Calculated properties

When HfZrIn in P4/nmm (-3.6% biaxial strain in the (110) plane) is calculated with PET-OMat-S (machine-learned potential), the lowest zone-center optical phonon frequency (negative if imaginary) is 65.34 1/cm. When orthorhombic La2NNi2O3 in No. 69 is calculated with MACE-MPA-0 (machine-learned potential), the lowest zone-center optical phonon frequency (negative if imaginary) is -109.7 1/cm. We ran SevenNet-0 (machine-learned potential) on tetragonal Al4Fe5Si in No. 123 and found that its lowest zone-center optical phonon frequency (negative if imaginary) is 65.87 1/cm. We ran HSE06 on gahnite (zinc aluminate) ([110] axis strained uniaxially by -1.5%) and found that its lowest zone-center optical phonon frequency (negative if imaginary) is 193.8 1/cm. We ran r2SCAN on tetragonal AlAs5Ga2In2 in No. 119 and found that its lowest zone-center optical phonon frequency (negative if imaginary) is 49.45 1/cm. When cubic tungsten triselenide in No. 204 ((001) in-plane biaxial strain of -1%) is calculated with r2SCAN, the lowest zone-center optical phonon frequency (negative if imaginary) is 76.26 1/cm. We ran r2SCAN on NiAs-type magnesium telluride in No. 194 ((11-20) in-plane biaxial strain of -1.5%) and found that its lowest zone-center optical phonon frequency (negative if imaginary) is 96.34 1/cm, its average high-frequency dielectric constant is 7.610 and its n∞ (orientational average) is 2.759. When tetragonal Al6NiPtRh4 in No. 139 is calculated with PBEsol, the lowest zone-center optical phonon frequency (negative if imaginary) is 89.60 1/cm. When WRu2Ga in P4/mmm is calculated with PBEsol, the lowest zone-center optical phonon frequency (negative if imaginary) is 157.1 1/cm. We ran PET-OMat-S (machine-learned potential) on Ti3Ta2NbCu3Ru3 in Cmm2 and found that its lowest zone-center optical phonon frequency (negative if imaginary) is 71.65 1/cm. We ran r2SCAN on tetragonal GeSi2 in No. 141 ([100] axis strained uniaxially by +1%) and found that its lowest zone-center optical phonon frequency (negative if imaginary) is 104.6 1/cm, its direction-averaged lattice contribution to the thermal conductivity at room temperature is 68.30 W m-1 K-1, its in-plane (⊥ c) lattice thermal conductivity at room temperature is 78.29 W m-1 K-1 and its average κL at room temperature (isotopically pure) is 80.50 W m-1 K-1. When tetragonal Co2CuNb in No. 123 (lattice parameters set to NbRh2Cu values) is calculated with PBEsol, the lowest zone-center optical phonon frequency (negative if imaginary) is 82.07 1/cm. When Sc2H2FBr3 in P3m1 is calculated with PET-MAD-S 1.6+D3(BJ) (machine-learned potential), the lowest zone-center optical phonon frequency (negative if imaginary) is 27.27 1/cm. We ran PET-OMat-S (machine-learned potential) on tetragonal Mg4PdSn in No. 97 (lattice parameters set to Mg4PdAl values) and found that its lowest zone-center optical phonon frequency (negative if imaginary) is 63.27 1/cm. When orthorhombic In3Rh in No. 63 is calculated with MACE-MPA-0 (machine-learned potential), the lowest zone-center optical phonon frequency (negative if imaginary) is 55.15 1/cm. We ran r2SCAN on tetragonal Co2MgTa in No. 123 ((001) in-plane biaxial strain of +1.6%) and found that its lowest zone-center optical phonon frequency (negative if imaginary) is 146.3 1/cm. We ran r²SCAN+D3(BJ) on Ta3NbS8 in R-3m (on the lattice of Ta3NbSe8) and found that its lowest zone-center optical phonon frequency (negative if imaginary) is 75.04 1/cm. We ran r²SCAN+D3(BJ) on W4S3Se5 in P3m1 (+2.4% biaxial strain in the (0001) plane) and found that its lowest zone-center optical phonon frequency (negative if imaginary) is 15.54 1/cm. We ran r2SCAN on tetragonal Li2SiSrTe4 in No. 121 ((001) in-plane biaxial strain of +0.8%) and found that its lowest zone-center optical phonon frequency (negative if imaginary) is 53.00 1/cm. We ran PBEsol on orthorhombic Ge6TaV2 in No. 21 and found that its lowest zone-center optical phonon frequency (negative if imaginary) is 95.42 1/cm, its e-ph coupling constant is 0.614 and its mean free path of electrons at room temperature is 3.457 nm. We ran PET-MAD-S 1.6 (machine-learned potential) on trigonal I3K2Rb in No. 164 and found that its lowest zone-center optical phonon frequency (negative if imaginary) is 42.15 1/cm. When trigonal BiFTe in No. 156 is calculated with vdW-DF3-opt2, the lowest zone-center optical phonon frequency (negative if imaginary) is 82.17 1/cm. We ran LDA on monoclinic Au2Br3Cl in No. 6 (external pressure of 8 GPa) and found that its lowest zone-center optical phonon frequency (negative if imaginary) is 60.90 1/cm. We ran optPBE-vdW on cubic NbPt3 in No. 221 and found that its lowest zone-center optical phonon frequency (negative if imaginary) is 95.70 1/cm.